Calculations on RuCu<sub>2</sub>Ga<sub>3</sub> (space group Cmmm) with phonons alone in PBEsol, at 300 K yield a mean free path of electrons at 300 K of 9.5 nm. Calculations on MgZn<sub>2</sub>S<sub>3</sub> (space group P3m1) with GGA-PBEsol yield a lowest optical phonon at the zone centre (negative if imaginary) of 56.58 cm⁻¹, a mean lattice thermal conductivity at 300 K of 16.58 W/(m K), a lattice thermal conductivity across the c axis at 300 K of 18.25 W/(m K), a lattice thermal conductivity along the c axis at 300 K of 13.24 W/(m K) and a mean lattice thermal conductivity at 300 K with a single isotope of each element of 17.29 W/(m K). With DFT-LDA, we obtain for In<sub>2</sub>Al<sub>2</sub>N<sub>3</sub>As (010) (space group Cm) (3.5 Å film) (remark: doubtful: it includes the strain energy of another functional's geometry) a surface energy of 0.71 J/m2. Calculations on Pd<sub>2</sub>CuAu (space group P3m1) with r²SCAN yield a lowest optical phonon at the zone centre (negative if imaginary) of 53.20 cm⁻¹. With r2SCAN+U, we obtain for Cs<sub>2</sub>MnO<sub>3</sub> (space group Cmcm) a theoretical least direct gap of 2.41 eV. With GGA-PBE, we obtain for Ti₂MoCN₂ (space group P3m1) (lattice parameters set to Ti₂HfCN₂ values) a density of states within about 0.2 eV of the Fermi level of 0.520 states/eV per atom. With a learned potential, harmonic, on a structure that the potential relaxed and DFT didn't, we obtain for Bi<sub>4</sub>Re<sub>2</sub>O<sub>13</sub> (space group P2<sub>1</sub>/c) a lowest optical phonon at Γ (negative if imaginary) by a learned potential of -71 cm⁻¹, a highest phonon at Γ without the LO shift by a learned potential of 980 cm⁻¹, a lowest phonon among the waves that double the cell (negative if imaginary) by a learned potential of -66 cm⁻¹, a most imaginary phonon (negative, or 0 if there is none) by a learned potential of -71 cm⁻¹ and a top of the phonon spectrum by a learned potential of 981 cm⁻¹. With r²SCAN, we obtain for HfNi<sub>2</sub>CuBe<sub>2</sub> (space group Cmmm) a density of 9.09 g/cm³, a cohesive energy of 4.86 eV/atom and a states at Fermi level of 0.58 per eV per atom. Calculations on a neutral phosphorus-on-aluminum antisite (P<sub>Al</sub>) (next to 1 As and 3 P) in In<sub>2</sub>Al<sub>2</sub>PAs<sub>3</sub> (space group R3m) (32-atom cell) with GGA-PBE yield a theoretical gap between filled and empty levels of 0.000 eV. Calculations on YTaO4 (space group P-4m2) with HSE yield a theoretical band gap of 3.99 eV. In experiments on YTaO4 (phase not stated), the optical gap is 5.0 eV (luminescence excitation spectrum). With GGA-PBE, we obtain for TaWOs<sub>6</sub> (space group P6<sub>3</sub>/mmc) a net moment of 0.00 μB/atom. With GGA-PBEsol, we obtain for TiVCu3Cd3 (space group P4mm) (on the lattice of TiVCu3In3) a theoretical band gap of 0.00 eV. With r2SCAN+rVV10, we obtain for antiperovskite Ca<sub>3</sub>NBi (space group Pm-3m) a theoretical band gap of 0.70 eV. With r²SCAN, we obtain for LiNi<sub>2</sub>Be (space group Fm-3m) an energy of formation of -0.14 eV/atom. Calculations on CuPt-ordered InSb<sub>0.5</sub>As<sub>0.5</sub> with PET-MAD-S 1.6 (machine-learned potential) yield an energy of formation of -0.28 eV/atom. With G0W0 with spin-orbit coupling, we obtain for Tl4BaCl6 (space group P4/mmm) a theoretical band gap of 4.04 eV.